Computed values

ordered Mg0.8Cd0.2S in I-4m2, tetragonal by DFT-r2SCAN -> hole effective mass mh* in the (001) plane 1.2 m0, hole effective mass along [001] 18 m0
Ge2OF2 in C2/m, monoclinic by r2SCAN+rVV10 -> hole effective mass at 8° from the normal to the bc plane 0.62 m0, hole effective mass at 8° from the c axis 1.3 m0, hole effective mass along the b axis 3.4 m0
ordered HfSe1.5S0.5 in Pmn2_1, orthorhombic by r2SCAN+rVV10 -> hole effective mass along the a axis 0.21 m0, hole effective mass along the b axis 0.39 m0, hole effective mass along [001] 2.4 m0
Na2ErYSe4 in P2/m, monoclinic by r2SCAN+rVV10 -> hole effective mass along the b axis 0.54 m0, hole effective mass along the a axis 0.54 m0, effective hole mass along the ab-plane normal 2.8 m0
Mn2VO4 in Cm, monoclinic by r2SCAN+U -> hole effective mass at 4° from the normal to the bc plane 2.9 m0, hole effective mass at 4° from the c axis 4.5 m0, hole effective mass along the b axis 7.5 m0
Cs2PtPo2 in Immm by r2SCAN+rVV10 -> hole effective mass along the b axis 0.62 m0, hole effective mass along the a axis 1.2 m0, hole effective mass along [001] 2.2 m0
BYF in C2/m, monoclinic by DFT-r2SCAN -> effective mass of holes at an angle of 2° to [10−1] 12 m0, hole effective mass along the b axis 12 m0, mh* (26° from c*) 24 m0
ZnBeS2 in Pmc2_1, orthorhombic by DFT-r2SCAN -> hole effective mass along the a axis 0.36 m0, hole effective mass along [001] 1.7 m0, hole effective mass along the b axis 1.8 m0
vanadium sesquioxide in P-1, triclinic by r2SCAN+U -> hole effective mass at 12° from the c axis 3.7 m0, effective mass of holes at an angle of 27° to [1−1−1] 6.4 m0, effective mass of holes at an angle of 25° to [110] 12 m0
GeAs4Se7 in P-3m1, trigonal by r2SCAN+rVV10 -> hole effective mass mh* in the (001) plane 0.55 m0, hole effective mass along [001] 0.49 m0
Rb2AsP2 in Fmmm, orthorhombic by r2SCAN+rVV10 -> hole effective mass along the b axis 0.48 m0, hole effective mass along the a axis 0.99 m0, hole effective mass along [001] 1.4 m0
LiNb13O33 in C2/m by DFT-r2SCAN -> hole effective mass along the b axis 2.5 m0
C10H14MnO12 in C2/c by r2SCAN+U+rVV10 -> hole effective mass along [001] 11 m0, hole effective mass along the b axis 14 m0
Ca3Br5Cl in Cmmm, orthorhombic by r2SCAN+rVV10 -> hole effective mass along the a axis 1.5 m0, hole effective mass along [001] 2.2 m0, hole effective mass along the b axis 6.7 m0
YGaO3 in R-3c, rhombohedral by DFT-r2SCAN -> hole effective mass mh* in the (001) plane 3.8 m0, hole effective mass along [001] 1.2 m0
RaSrPo2 in R-3m, rhombohedral by r2SCAN+rVV10 -> hole effective mass mh* in the (001) plane 0.68 m0, hole effective mass along [001] 0.60 m0
zirconium disulfide in P6_3mc, hexagonal by r2SCAN+rVV10 -> hole effective mass mh* in the (001) plane 2.5 m0, hole effective mass along [001] 0.39 m0
C14H20Cl4N2O4U in P-1 by r2SCAN+rVV10 -> effective mass of holes at an angle of 14° to [10−1] 15 m0
FeCmTeO6 in P-31c by r2SCAN+U -> hole effective mass mh* in the (001) plane 3.9 m0, hole effective mass along [001] 2.1 m0
Rb4ClF3 in Cmmm by r2SCAN+rVV10 -> hole effective mass along [001] 1.5 m0, hole effective mass along the a axis 17 m0
Ba2Ag3US6 in C2/m, monoclinic by r2SCAN+rVV10 -> effective mass of holes at an angle of 4° to [101] 0.61 m0, hole effective mass along the b axis 2.2 m0, effective mass of holes at an angle of 17° to [10−1] 6.3 m0
MnFeSi2O6 in C2/c, monoclinic by r2SCAN+U -> effective mass of holes at an angle of 10° to [10−1] 12 m0, hole effective mass along the b axis 17 m0, effective mass of holes at an angle of 24° to [101] 18 m0
ordered CuGa0.5Al0.5Se2 in I-4, tetragonal by DFT-r2SCAN -> hole effective mass mh* in the (001) plane 0.96 m0, hole effective mass along [001] 0.62 m0
C10H9Mo2N3O8 in P-1, triclinic by r2SCAN+rVV10 -> hole effective mass at 4° from the a axis 4.2 m0, hole effective mass at 3° from the c axis 23 m0
BaGa2As2O7 in R32, rhombohedral by DFT-r2SCAN -> hole effective mass mh* in the (001) plane 11 m0, hole effective mass along [001] 2.2 m0
LiBH4·H2O in P2_1/c, monoclinic by r2SCAN+rVV10 -> hole effective mass at 7° from the normal to the bc plane 5.8 m0, hole effective mass along the b axis 9.1 m0, hole effective mass at 7° from the c axis 20 m0
LuYN2 in R-3m by DFT-r2SCAN -> hole effective mass mh* in the (001) plane 0.48 m0, hole effective mass along [001] 0.49 m0
SmSeCl in Pmmn, orthorhombic by r2SCAN+rVV10 -> hole effective mass along the b axis 0.18 m0, hole effective mass along the a axis 1.3 m0
Rb3CuBr5 in Ibam, orthorhombic by r2SCAN+rVV10 -> hole effective mass along the b axis 2.0 m0, hole effective mass along [001] 2.4 m0, hole effective mass along the a axis 23 m0
Y6BiO12 in R-3, rhombohedral by DFT-r2SCAN -> hole effective mass mh* in the (001) plane 3.8 m0, hole effective mass along [001] 5.9 m0
ordered CuIn0.5Al0.5Se2 in I-4, tetragonal by DFT-r2SCAN -> hole effective mass mh* in the (001) plane 1.1 m0, hole effective mass along [001] 0.96 m0
K2HfS3 in Cmcm, orthorhombic by r2SCAN+rVV10 -> hole effective mass along [001] 0.47 m0, hole effective mass along the b axis 0.81 m0, hole effective mass along the a axis 19 m0